Computed values

Rb2KAlCl6 [Fm-3m] by r2SCAN+rVV10 => electron effective mass for density of states calculations 0.41 m0, effective conduction band density of states (300 K) 6.5e+18 cm⁻³, energy of the next conduction band above the lowest one 0.59 eV, hole effective mass 2.8 m0, hole DOS effective mass 9.8 m0, effective DOS Nv (T = 300 K) 7.8e+20 cm⁻³
MoBiO4F [P21/c] by r2SCAN => electron effective mass for density of states calculations 1.7 m0, effective conduction band density of states (300 K) 5.3e+19 cm⁻³, energy of the next conduction band above the lowest one 0.07 eV, hole effective mass 2.4 m0, hole DOS effective mass 5.3 m0, effective DOS Nv (T = 300 K) 3e+20 cm⁻³
Co3BiO8 [P21] by r2SCAN+U => electron effective mass for density of states calculations 7.7 m0, effective conduction band density of states (300 K) 5.4e+20 cm⁻³, CB1–CB2 separation within the CBM spin channel 0.09 eV, hole effective mass 19 m0, hole DOS effective mass 11 m0, effective DOS Nv (T = 300 K) 8.6e+20 cm⁻³
Al5FrS8 [C2/m] by r2SCAN => electron effective mass for density of states calculations 1.0 m0, effective conduction band density of states (300 K) 2.5e+19 cm⁻³, energy of the next conduction band above the lowest one 0.50 eV, hole effective mass 0.90 m0, hole DOS effective mass 2.0 m0, effective DOS Nv (T = 300 K) 6.9e+19 cm⁻³
C10H13Cl3N4Ni [Cc] by r2SCAN+rVV10 => electron effective mass for density of states calculations 11 m0, effective conduction band density of states (300 K) 8.6e+20 cm⁻³, CB1–CB2 separation within the CBM spin channel 0.00 eV, energy offset to the CBM of the other spin channel 1.50 eV, hole effective mass 4.0 m0, hole DOS effective mass 4.5 m0
FeH6P3O6 [R-3] by r2SCAN+rVV10 => electron effective mass for density of states calculations 22 m0, effective conduction band density of states (300 K) 2.5e+21 cm⁻³, CB1–CB2 separation within the CBM spin channel 0.00 eV, energy offset to the CBM of the other spin channel 0.04 eV, hole effective mass 5.9 m0, hole DOS effective mass 7.7 m0
Ba2SrRe2N6 [C2/m] by r2SCAN => electron effective mass for density of states calculations 3.1 m0, effective conduction band density of states (300 K) 1.4e+20 cm⁻³, energy of the next conduction band above the lowest one 0.47 eV, hole effective mass 2.6 m0, hole DOS effective mass 4.8 m0, effective DOS Nv (T = 300 K) 2.6e+20 cm⁻³
wurtzite-derived Mg2SbN3 [Cmc21] by r2SCAN => electron effective mass for density of states calculations 0.24 m0, effective conduction band density of states (300 K) 2.9e+18 cm⁻³, energy of the next conduction band above the lowest one 2.34 eV, hole effective mass 1.1 m0, hole DOS effective mass 2.2 m0, effective DOS Nv (T = 300 K) 8e+19 cm⁻³
TlFeS2O8 [R-3] by r2SCAN+U => electron effective mass for density of states calculations 15 m0, effective conduction band density of states (300 K) 1.5e+21 cm⁻³, CB1–CB2 separation within the CBM spin channel 0.00 eV, hole effective mass 6.3 m0, hole DOS effective mass 14 m0, effective DOS Nv (T = 300 K) 1.3e+21 cm⁻³
VO2 [Pbca] by r2SCAN+U => electron effective mass for density of states calculations 0.79 m0, effective conduction band density of states (300 K) 1.8e+19 cm⁻³, CB1–CB2 separation within the CBM spin channel 0.19 eV, energy offset to the CBM of the other spin channel 0.96 eV, hole effective mass 2.2 m0, hole DOS effective mass 1.8 m0
BiPbRbBr6 [P-31c] by r2SCAN+rVV10 => electron effective mass for density of states calculations 0.73 m0, effective conduction band density of states (300 K) 1.6e+19 cm⁻³, energy of the next conduction band above the lowest one 0.07 eV, hole effective mass 9.7 m0, hole DOS effective mass 13 m0, effective DOS Nv (T = 300 K) 1.2e+21 cm⁻³
Ba2MnF6 [I4/mmm] by r2SCAN+U => electron effective mass for density of states calculations 0.60 m0, effective conduction band density of states (300 K) 1.2e+19 cm⁻³, CB1–CB2 separation within the CBM spin channel 0.83 eV, hole effective mass 32 m0, hole DOS effective mass 22 m0, effective DOS Nv (T = 300 K) 2.6e+21 cm⁻³